DFT results

r2SCAN+rVV10 gives TlSrPS4 [Pnma] an average on-site harmonic force constant for thallium of 24 N/m, an average on-site harmonic force constant for strontium of 71 N/m, an average on-site harmonic force constant for phosphorus of 376 N/m and an average on-site harmonic force constant for sulfur of 137 N/m.

r2SCAN + spin-orbit coupling gives triclinic Na5H7S4O18 [P-1, no. 2] a valence-band spin splitting of 0.00 meV, a valence-band spin-splitting coefficient α of 0.00 eV Å, a conduction band spin-splitting energy of 0.00 meV and a spin-splitting strength α in the conduction band of 0.00 eV Å.